{"formula": "YSc2MgRh4", "sg": "R-3m", "xc": "r²SCAN", "colour CIELAB (L*)": 75, "colour CIELAB (a*)": 5, "colour CIELAB (b*)": 14, "colour CIELAB (C*)": 15}
{"formula": "Hf3MoC4", "sg": "R-3m", "xc": "r²SCAN", "colour CIELAB (L*)": 72, "colour CIELAB (a*)": 4, "colour CIELAB (b*)": 6, "colour CIELAB (C*)": 7}